Computed values

Within GGA-PBE, In3P2Sb in P3m1, no. 156 is found to have a unit cell volume (6 atoms) of 177.7 Å³.

TbScO3 in Pnma was studied in r²SCAN+D4, where its unit cell volume (Z = 4) equals 244.6 Å³.

SnSi3 in P3m1, no. 156 was studied in r²SCAN, where its unit cell volume equals 93.83 Å³, its number of formula units Z equals 1 and its volume per atom equals 23.46 Å³.

Within HSEsol, TiSi2O6 in C2, no. 5 is found to have a unit cell volume (Z = 2) of 261.2 Å³.

Within r²SCAN, BaPt2GeBi in P2_1/m, no. 11 is found to have a unit cell volume (Z = 2) of 234.9 Å³ and a volume per atom of 23.49 Å³.

Within SevenNet-0 (machine-learned potential), Cu3SbTeS3 in R3m, no. 160 is found to have a unit cell volume (hexagonal axes) of 526.2 Å³, a number of atoms in the cell of 24 and a volume per atom of 21.93 Å³.

Within PET-MAD-S 1.6 (machine-learned potential), Cd2BiCl in P-6m2, no. 187 is found to have a unit cell volume (Z = 1) of 128.7 Å³.

Within r²SCAN, SrNiF6 in R-3m, no. 166 is found to have a unit cell volume (hexagonal axes, 24 atoms) of 289.7 Å³.